Calculated properties

We ran PBEsol+DMFT at 600 K with no U on the anions, paramagnetic on Mg3FeO4 (space group C2/m) (double counting: following, bands: pbesol, kelvin: 600) and found that its paramagnet's gap by DMFT is 1.9 eV, its paramagnet's largest lasting local moment along one axis by DMFT is 3.81 μB and its largest instantaneous local moment along one axis by DMFT is 3.83 μB.